DFT results

crystal; space group; theory; result
SrSnN2; I-42d; r2SCAN meta-GGA; "volume of the conventional unit cell 271.9 Å³; number of atoms in the cell 16"
Na3Tl2InO6; C2/m; DFT (PBEsol); volume of the conventional unit cell (Z = 2) 315.0 Å³